First-principles data

When cubic barium rhodium titanium oxide (Ba2RhTiO6) [No. 225] is calculated with r2SCAN, the Ba 5p orbital occupancy per atom is 5.9, the occupied Ba 5p band centre relative to EF is -10.85 eV, the Rh 4d orbital occupancy per atom is 7.0, the occupied Rh 4d band centre relative to EF is -3.47 eV, the Ti 3d orbital occupancy per atom is 2.1 and the occupied Ti 3d band centre relative to EF is -3.82 eV.
We ran r2SCAN on tetragonal zirconium platinum aluminum silicide (Zr2Pt4AlSi3) [No. 115] and found that its Zr 4d orbital occupancy per atom is 3.0, its occupied Zr 4d band centre relative to EF is -2.52 eV, its Pt 5d orbital occupancy per atom is 8.9, its occupied Pt 5d band centre relative to EF is -4.65 eV, its Al 3p orbital occupancy per atom is 2.2 and its occupied Al 3p band centre relative to EF is -4.29 eV.
We ran r2SCAN on cubic lead osmium oxide (PbOsO3) [No. 227] and found that its Pb 6s orbital occupancy per atom is 1.8, its occupied Pb 6s band centre relative to EF is -7.74 eV, its Pb 6p orbital occupancy per atom is 1.3, its occupied Pb 6p band centre relative to EF is -3.70 eV, its Os 5d orbital occupancy per atom is 5.5 and its occupied Os 5d band centre relative to EF is -4.38 eV.
We ran r2SCAN on tetragonal calcium palladium oxide (CaPd2O4) [No. 88] and found that its Pd 4d orbital occupancy per atom is 8.2, its occupied Pd 4d band centre relative to EF is -3.19 eV, its O 2p orbital occupancy per atom is 4.9 and its occupied O 2p band centre relative to EF is -3.08 eV.
When orthorhombic La3Zn4Sn4 intermetallic [No. 71] is calculated with r2SCAN, the Sn 5s orbital occupancy per atom is 1.4, the occupied Sn 5s band centre relative to EF is -8.06 eV, the Sn 5p orbital occupancy per atom is 3.4 and the occupied Sn 5p band centre relative to EF is -2.84 eV.
When trigonal aluminum protactinium titanium oxide (AlPaTiO6) [No. 163] is calculated with r2SCAN, the Ti 3d orbital occupancy per atom is 1.9, the band center ε_3d − E_VBM of occupied Ti states is -3.14 eV, the O 2p orbital occupancy per atom is 4.8 and the band center ε_2p − E_VBM of occupied O states is -2.22 eV.
We ran r2SCAN on orthorhombic scandium copper germanide (Sc2Cu2Ge3) [No. 63] and found that its Ge 4p orbital occupancy per atom is 3.3 and its occupied Ge 4p band centre relative to EF is -3.85 eV.
We ran r2SCAN+U on monoclinic bismuth copper fluoride (BiCuF5) [No. 15] and found that its F 2p orbital occupancy per atom is 5.7 and its band center ε_2p − E_VBM of occupied F states is -2.93 eV.
When GdCd3 [P63/mmc] is calculated with r2SCAN, the Gd 5d orbital occupancy per atom is 3.0, the occupied Gd 5d band centre relative to EF is -1.65 eV, the Gd 4f orbital occupancy per atom is 7.0, the occupied Gd 4f band centre relative to EF is -5.79 eV, the Cd 4d orbital occupancy per atom is 10 and the occupied Cd 4d band centre relative to EF is -9.09 eV.
We ran r2SCAN+rVV10 on monoclinic rubidium potassium zinc bromide (RbKZn2Br6) [No. 15] and found that its Br 4p orbital occupancy per atom is 5.6 and its band center ε_4p − E_VBM of occupied Br states is -1.19 eV.
When TaSe2 [R-3m] is calculated with r2SCAN+rVV10, the Ta 5d orbital occupancy per atom is 3.9, the Se 4p orbital occupancy per atom is 4.3 and the occupied Se 4p band centre relative to EF is -3.81 eV.
We ran r2SCAN on orthorhombic Ca3Zn3Al8 intermetallic [No. 71] and found that its Zn 3d orbital occupancy per atom is 9.9, its occupied Zn 3d band centre relative to EF is -7.81 eV, its Al 3p orbital occupancy per atom is 2.6 and its occupied Al 3p band centre relative to EF is -3.09 eV.
We ran r2SCAN on hexagonal lanthanum scandium germanide (LaScGe3) [No. 194] and found that its La 5d orbital occupancy per atom is 2.0, its occupied La 5d band centre relative to EF is -2.61 eV, its La 4f orbital occupancy per atom is 0.2, its occupied La 4f band centre relative to EF is -1.11 eV, its Sc 3d orbital occupancy per atom is 1.9 and its occupied Sc 3d band centre relative to EF is -1.67 eV.
We ran r2SCAN+rVV10 on C9H11Br2NO2 [P-1] and found that its N 2p orbital occupancy per atom is 3.5, its band center ε_2p − E_VBM of occupied N states is -4.06 eV, its Br 4p orbital occupancy per atom is 5.0 and its band center ε_4p − E_VBM of occupied Br states is -2.32 eV.
When monoclinic bismuth gallium aluminum oxide (BiGaAl2O6) [No. 15] is calculated with r2SCAN, the Ga 4p orbital occupancy per atom is 0.7, the band center ε_4p − E_VBM of occupied Ga states is -3.76 eV, the Al 3p orbital occupancy per atom is 0.7, the band center ε_3p − E_VBM of occupied Al states is -3.81 eV, the O 2p orbital occupancy per atom is 5.1 and the band center ε_2p − E_VBM of occupied O states is -2.72 eV.
When Hf3ZrBi4 [Pmmn] is calculated with r2SCAN+rVV10, the Hf 5d orbital occupancy per atom is 3.0, the occupied Hf 5d band centre relative to EF is -1.66 eV, the Zr 4d orbital occupancy per atom is 3.1, the occupied Zr 4d band centre relative to EF is -1.57 eV, the Bi 6s orbital occupancy per atom is 1.7 and the occupied Bi 6s band centre relative to EF is -10.82 eV.
We ran r2SCAN on Ni3RhGe4 [Pm] and found that its Ni 3d orbital occupancy per atom is 8.9, its occupied Ni 3d band centre relative to EF is -2.38 eV, its Rh 4d orbital occupancy per atom is 8.4, its occupied Rh 4d band centre relative to EF is -3.16 eV, its Ge 4s orbital occupancy per atom is 1.5 and its occupied Ge 4s band centre relative to EF is -9.11 eV.
We ran r2SCAN on orthorhombic Sr2Ag4Al3 intermetallic [No. 69] and found that its Ag 4d orbital occupancy per atom is 9.8, its occupied Ag 4d band centre relative to EF is -5.12 eV, its Al 3p orbital occupancy per atom is 2.6 and its occupied Al 3p band centre relative to EF is -2.95 eV.
When orthorhombic Ca2CoC2N2 [No. 72] is calculated with r2SCAN, the Co 3d orbital occupancy per atom is 7.8, the occupied Co 3d band centre relative to EF is -2.76 eV, the C 2p orbital occupancy per atom is 2.9, the occupied C 2p band centre relative to EF is -6.30 eV, the N 2p orbital occupancy per atom is 4.2 and the occupied N 2p band centre relative to EF is -5.66 eV.
When tetragonal platinum silver boride (Pt2Ag2B) [No. 127] is calculated with r2SCAN, the Pt 5d orbital occupancy per atom is 8.9, the occupied Pt 5d band centre relative to EF is -3.95 eV, the Ag 4d orbital occupancy per atom is 9.9, the occupied Ag 4d band centre relative to EF is -4.52 eV, the B 2p orbital occupancy per atom is 2.5 and the occupied B 2p band centre relative to EF is -4.97 eV.
We ran r2SCAN on Y6CoIr [Pmc21] and found that its Y 4d orbital occupancy per atom is 2.0, its occupied Y 4d band centre relative to EF is -1.51 eV, its Co 3d orbital occupancy per atom is 7.9, its occupied Co 3d band centre relative to EF is -1.72 eV, its Ir 5d orbital occupancy per atom is 8.1 and its occupied Ir 5d band centre relative to EF is -2.85 eV.
When monoclinic Hg3Bi2S2Cl8 [No. 12] is calculated with r2SCAN+rVV10, the Bi 6s orbital occupancy per atom is 2.0, the band center ε_6s − E_VBM of occupied Bi states is -8.90 eV, the Bi 6p orbital occupancy per atom is 1.8, the Hg 5d orbital occupancy per atom is 9.9, the band center ε_5d − E_VBM of occupied Hg states is -5.48 eV and the S 3p orbital occupancy per atom is 4.7.
When rhombohedral La8PTe4S3 [No. 166] is calculated with r2SCAN+rVV10, the La 5d orbital occupancy per atom is 2.1, the La 4f orbital occupancy per atom is 0.2, the occupied La 4f band centre relative to EF is -2.30 eV, the P 3p orbital occupancy per atom is 3.7, the occupied P 3p band centre relative to EF is -2.82 eV and the Te 5s orbital occupancy per atom is 1.6.
When monoclinic gallium chromium fluoride (GaCrF5) [No. 15] is calculated with r2SCAN+U, the Ga 4s orbital occupancy per atom is 0.4, the band center ε_4s − E_VBM of occupied Ga states is -9.65 eV, the Ga 4p orbital occupancy per atom is 0.5, the band center ε_4p − E_VBM of occupied Ga states is -7.36 eV, the Cr 3d orbital occupancy per atom is 4.3 and the band center ε_3d − E_VBM of occupied Cr states is -1.32 eV.